Computed values

Task: estimate the r²SCAN result for Cr5Te2Se6 (space group No. 12).
Answer: plasma frequency 1.89 eV, rms Fermi velocity 3.77 ×10⁵ m/s, resistivity times mean free path 56.4 ×10⁻¹⁶ Ω m², lowest plasma frequency 1.75 eV, highest plasma frequency 2.14 eV and resistivity times mean free path along best axis 47.9 ×10⁻¹⁶ Ω m²

Task: estimate the r2SCAN+rVV10 result for intermetallic SrSnBi (space group No. 8).
Answer: interband ε2 (0.5 eV) 64, interband ε2 (0.75 eV) 57, interband ε2 (1 eV) 32, interband ε2 (1.25 eV) 21, interband ε2 (1.5 eV) 20 and interband ε2 (2 eV) 18

Q: What does r2SCAN+rVV10 with HSE06 band edges give for I41/amd YPO4(100) on P-3m1 La2O3(0001), fit 2?
A: The valence offset (film less substrate) is -1.44 eV and the conduction offset (film less substrate) is 1.16 eV.

Q: What does GGA-PBEsol give for the rubidium lithium chloride RbLiCl2 (space group No. 129) (remark: without LO-TO splitting)?
A: The top optical phonon is 395 cm-1.

Q: What does r2SCAN+SOC give for the (10-10) surface of Mo2PtC (space group P-3m1) (7.5 Å film)?
A: The surface energy is 2.13 J/m2.

Q: What does r2SCAN+rVV10 give for the francium lithium zinc selenide FrLiZnSe2 (space group No. 119)?
A: The energy above hull is 0.0 meV/atom, the density is 5.78 g/cm³ and the formation energy with spin-orbit coupling is -1.255 eV/atom.

Task: estimate the r2SCAN+rVV10 result for a Rb2S(111) (Fm-3m)/SnS2(0001) (P-3m1) junction.
Answer: work of separation 0.281 J/m², shortest distance across 3.28 Å and interface dipole -2.36 eV

Q: What does HSE give for the sodium magnesium rhodium oxide Na2MgRh2O6 (space group No. 12)?
A: The sizes of the largest moments within atomic spheres (Rh) is 0.62 μB and the sizes of the largest moments within atomic spheres (O) is 0.13 μB.